{"formula": "alpha-V2O5", "sg": "Pmmn", "case": "S on O's site, site 4e at 0.25 0.1 0.49", "xc": "r2SCAN+rVV10 with HSE06 band edges", "remark": "further charges may be stable", "E(4+/2+) - E_VBM [eV]": 2.17, "E(2+/0) - E_VBM [eV]": 2.33, "E_CBM - E(2+/0) [eV]": 0.93}